Computed values

F5 Ga1 Ni1 (space group C222₁, #20); r2SCAN+U; largest atomic moment: 1.75 μB; magnetisation: 0.00 T; lead of parallel spins over the best other order: -8 meV per magnetic atom
C24H24CuN6O8S2 (space group P-1); r2SCAN+rVV10 shifted to the HSE06 gap; refractive index at long wavelengths: 1.94; electronic permittivity: 3.78; refractive index at 589 nm: 2.11; birefringence at long wavelengths: 0.698; birefringence at 589 nm: 1.004; onset of direct absorption at 1 per μm: 2.56 eV
Zn₂(BO₃)(OH)·H₂O (space group P1, #1); r2SCAN+rVV10; computed least direct gap: 4.02 eV
Ge4 Pt3 Sc1 Sr2 (space group P4̄m2, #115); r2SCAN; interband ε2 (3 eV): 8.2; interband ε2 (5 eV): 6.5